Calculated properties

- Al3Au2IrTiHf2 [Amm2, #38]: r²SCAN real relative permittivity (n² − k²) at 633 nm 1.4, ε″(633 nm) 22
- CoZrP [Pnma, #62]: r²SCAN+rVV10 shear modulus of elasticity 127 GPa, elastic modulus 317 GPa
- C9H14Cl4 [P-1]: r²SCAN+rVV10 shifted to the HSE06 gap energy at which direct absorption first reaches 1 per micrometre 6.06 eV, calculated absorption onset relative to the band gap 0.08 eV, energy at which direct absorption first reaches 10 per micrometre 7.18 eV, direct-transition absorption coefficient α(589 nm) 0.00 per μm, ideal solar cell efficiency for a 0.5 μm thick absorber with direct absorption only 0.0 %
- NbAu2(10-10) grown on PtS(112): r²SCAN+rVV10 shortest nearest-neighbor distance across the interface 2.42 angstrom, interface dipole barrier -1.08 eV
- cubic SrZrO3(110) grown on AlInAs2(100) [zincblende (110)]: r²SCAN+rVV10 interfacial work of separation 1.91 J/m², shortest nearest-neighbor distance across the interface 1.78 angstrom, interface dipole barrier -1.81 eV
- C3S2 [Cmce]: r²SCAN+D3(BJ) lowest zone-center optical phonon frequency (negative if imaginary) 25.09 cm^-1
- RuMnTaSi [F-43m, #216]: r²SCAN wavelength of the dip in reflectivity 420 nm, reflectance at the dip 49 %
- La4Sb2O [I4/mmm, #139]: r²SCAN+rVV10 wavelength of the dip in reflectivity 470 nm, reflectance at the dip 28 %
- Ga2In6PdO8 [Fm-3m, #225], at 600 K: r²SCAN 50% thermal conductivity accumulation frequency at 100 nm grain size 63 cm^-1, 90% thermal conductivity accumulation frequency at 100 nm grain size 140 cm^-1
- Co5RuW2 [Amm2, #38], -3% uniaxial strain along [010]: DFT-LDA volume 11.3 Å^3/atom
- SnInRh [F-43m, #216]: r²SCAN colour parameter L* 71, CIELAB red-green coordinate a* 2, b* -6, CIE 1976 a,b chroma 6
- Cu3Ni2 [R-3m, #166]: r²SCAN real relative permittivity (n² − k²) at 633 nm -11, ε″(633 nm) 17